Simulation summary

Crystal, Space group, Method, Mass per unit volume [g/cm^3], Average nearest-neighbor distance [angstrom], Lattice parameter a [angstrom], c lattice constant [angstrom], As-site bond length averaged over the 4 nearest neighbours [angstrom]
AsGaN2, "P-4m2, no. 115", PBEsol, 5.560, 2.012, 3.173, 10.24, 2.141